When Nb<sub>2</sub>CuS<sub>4</sub> (P3m1, #156) is calculated with r2SCAN+rVV10, the net moment per formula unit is 0.16 μB.
When SrFeRuO6 (P312) is calculated with r2SCAN0 (remark: other calculations of this phase find no net moment), the net moment per formula unit is 6.00 μB.
When Be<sub>31</sub>ZnO<sub>32</sub> (P3m1, #156) is calculated with r2SCAN, the net moment per formula unit is 0.00 μB.
When CoBrF<sub>2</sub> (C2/m, #12) is calculated with r2SCAN+U+rVV10, the net moment per formula unit is 3.0 μB.
When AuCsSe (I4/mmm, #139) is calculated with HSE06, the net moment per formula unit is 0.00 μB.
We ran r2SCAN+rVV10 on Ag5PTe4 (Cmc21) and found that its net moment per formula unit is 0.00 μB.
When Co<sub>4</sub>LaSi<sub>2</sub>B<sub>2</sub> (P-4, #81) is calculated with PBE, the net moment per formula unit is 0.00 μB.
We ran r2SCAN on V3Ga2N (P4132) and found that its net moment per formula unit is 0.00 μB.
We ran r2SCAN on Ni<sub>2</sub>B (I4/mcm, #140) and found that its net moment per formula unit is 0.00 μB.
When Ag<sub>2</sub>Cu<sub>3</sub>Ni<sub>6</sub>Ir (Immm, #71) is calculated with PBEsol (remark: another spin order may be lower), the net moment per formula unit is 2.03 μB.
We ran r2SCAN on Mg3SiS4Br2 (Pnma) and found that its net moment per formula unit is 0.00 μB.
When MoRh<sub>2</sub>O<sub>6</sub> (P4<sub>2</sub>/mnm, #136) is calculated with PBE, the net moment per formula unit is 0.22 μB.
We ran r2SCAN+rVV10 on BOF (Pnma, #62) and found that its net moment per formula unit is 0.00 μB.
When Zn<sub>2</sub>AuMn<sub>3</sub> (P-3m1, #164) is calculated with LDA (remark: another spin order may be lower), the net moment per formula unit is 9.69 μB.
We ran r2SCAN on ZrTi2O6 (P42/mnm) and found that its net moment per formula unit is 0.00 μB.
We ran r2SCAN+U+rVV10 on V<sub>2</sub>LiBr<sub>6</sub> (P-31m, #162) and found that its net moment per formula unit is 5.00 μB.
When CoFeLi<sub>2</sub>O<sub>4</sub> (Imm2, #44) is calculated with N12 (remark: another spin order may be lower), the net moment per formula unit is 1.00 μB.
We ran r2SCAN+rVV10 on SnCd<sub>2</sub>Na<sub>4</sub>SiS<sub>8</sub> (P1, #1) and found that its net moment per formula unit is 0.00 μB.
We ran r2SCAN+rVV10 on ZrTl<sub>2</sub>Cl<sub>6</sub> (P2<sub>1</sub>/c, #14) and found that its net moment per formula unit is 0.00 μB.
When LaOI (P4/nmm, #129) is calculated with r2SCAN+rVV10, the net moment per formula unit is 0.00 μB.
When Co<sub>15</sub>Ba<sub>16</sub>SbO<sub>48</sub> (P-1, #2) is calculated with r2SCAN+U (remark: the magnetic order is undecided), the net moment per formula unit is 2.00 μB.
We ran PBEsol+SOC on ZnEuSi (P6<sub>3</sub>/mmc, #194) and found that its net moment per formula unit is 6.94 μB.
When FeCl<sub>2</sub> (C2/m, #12) is calculated with revPBE (remark: not the ground state), the net moment per formula unit is 0.00 μB.
When Co<sub>4</sub>Mo<sub>3</sub>W (P-6m2, #187) is calculated with LDA (remark: another spin order may be lower), the net moment per formula unit is 1.41 μB.